Simulation summary

| formula | space group | functional | result |
|---|---|---|---|
| Ni₂Zr₃ | Immm | r2SCAN | energy above the convex hull 88 meV/atom; cohesion energy 5.55 eV per atom; DOS at the Fermi level 0.86 per eV per atom; γ_band 10.15 mJ/(mol K²); density ρ 7.15 g cm⁻³ |
| YbCsSe₂ | P6₃/mmc | r²SCAN+rVV10 | energy above the convex hull 1 meV/atom; cohesion energy 3.92 eV per atom; DOS at the Fermi level 0.74 per eV per atom; γ_band 6.96 mJ/(mol K²); density ρ 6.13 g cm⁻³; formation energy with SOC -1.835 eV per atom |
| CoScBN | P4/nmm | r2SCAN | energy above the convex hull 75 meV/atom; cohesion energy 6.09 eV per atom; DOS at the Fermi level 0.25 per eV per atom; γ_band 2.36 mJ/(mol K²); density ρ 5.39 g cm⁻³ |
| HgLi₃ | Fm-3m | r2SCAN | energy above the convex hull 0.0 meV/atom; cohesion energy 1.58 eV per atom; DOS at the Fermi level 0.39 per eV per atom; γ_band 3.68 mJ/(mol K²); density ρ 5.35 g cm⁻³; formation energy with SOC -0.317 eV per atom |
| Cu₂YNaP₂ | P-3m1 | r2SCAN | energy above the convex hull 0.0 meV/atom; cohesion energy 4.15 eV per atom; DOS at the Fermi level 0.12 per eV per atom; γ_band 1.68 mJ/(mol K²); density ρ 4.65 g cm⁻³ |
| AlAg₂Mg | P4/mmm | r2SCAN | energy above the convex hull 36 meV/atom; cohesion energy 2.88 eV per atom; DOS at the Fermi level 0.20 per eV per atom; γ_band 1.92 mJ/(mol K²); density ρ 6.53 g cm⁻³ |
| In₄ZnAu₃La₂ | P-4m2 | r2SCAN | energy above the convex hull 22 meV/atom; cohesion energy 3.56 eV per atom; DOS at the Fermi level 0.45 per eV per atom; γ_band 10.6 mJ/(mol K²); density ρ 9.69 g cm⁻³; formation energy with SOC -0.661 eV per atom |
| Al₈YCa₃ | P3m1 | r2SCAN | energy above the convex hull 25 meV/atom; cohesion energy 3.65 eV per atom; DOS at the Fermi level 0.50 per eV per atom; γ_band 14.2 mJ/(mol K²); density ρ 2.81 g cm⁻³ |
| ScTiSi2 | Amm2 | r2SCAN | energy above the convex hull 53 meV/atom; cohesion energy 5.29 eV per atom; DOS at the Fermi level 0.43 per eV per atom; γ_band 4.08 mJ/(mol K²); density ρ 3.78 g cm⁻³ |
| Heusler AlZrCu₂ | Fm-3m | r2SCAN | energy above the convex hull 7 meV/atom; cohesion energy 4.66 eV per atom; DOS at the Fermi level 0.30 per eV per atom; γ_band 2.80 mJ/(mol K²); density ρ 6.82 g cm⁻³ |
| Ni₄Ag₃SrO₁₂ | Im-3 | r²SCAN+U | energy above the convex hull 54 meV/atom; DOS at the Fermi level 0.24 per eV per atom; γ_band 11.2 mJ/(mol K²); density ρ 6.85 g cm⁻³ |
| Sr₂LiSi₃ | Fddd | r2SCAN | energy above the convex hull 0.0 meV/atom; cohesion energy 3.71 eV per atom; DOS at the Fermi level 0.08 per eV per atom; γ_band 1.14 mJ/(mol K²); density ρ 3.07 g cm⁻³ |